r²SCAN gives Ba₂F₂S₃V (Pnma) (T = 300 K) a lattice heat conductivity of 2.3 W/m·K, a phonon thermal conductivity of the isotopically pure crystal of 2.4 W/m·K, a κL at 100 nm grain size of 1.6 W/m·K, a lattice heat diffusivity of 1.4 mm²/s, a heat capacity at constant volume (Cv) of 1.64 MJ/(m³ K) and a heat-capacity-weighted anharmonic phonon linewidth as a percentage of frequency of 2.2.
r2SCAN+rVV10 gives Co₂MnAl (110) on PtO₂ (100) (remark: this method failed a lab check: work of separation) an ideal work of separation of 3.81 J m⁻².
r2SCAN+rVV10 with HSE06 band edges predicts that the LaOBr (001)/t-ZrO₂ (001) interface has a valence band discontinuity ΔEv (positive if higher in LaOBr) of 1.11 eV and a conduction band discontinuity ΔEc (positive if higher in LaOBr) of 0.44 eV.
GGA-PBEsol gives a neutral Mn vacancy defect (Vac_{Mn}) in MnTa₂ (I4/mmm) (27-atom simulation cell) a DOS near EF (about ±0.4 eV) of 0.523 states/eV per atom.
r²SCAN gives a (010)-oriented surface of MoN₃Y (C2/c) (top layer 2 N, then Y, from the bulk band edges) a surface ionization energy of 6.25 eV.
r²SCAN gives F₆Hg₂OZn₂ (Fd3̄m) a computed band gap of 1.33 eV.
r2SCAN+rVV10 gives Os (0001)/GeSe monolayer (remark: the sheet didn't stay whole) a work per unit area to rigidly separate the interface of 2.153 J m⁻², a height of the monolayer above the substrate surface of 2.42 Å, a work function Φ of the contact of 5.447 eV and a ΔE_vac on adding the sheet of -1.251 eV.
GGA-PBEsol gives AgAs₂AuCa₂ (Amm2) a V/N of 21.8 Å3/atom.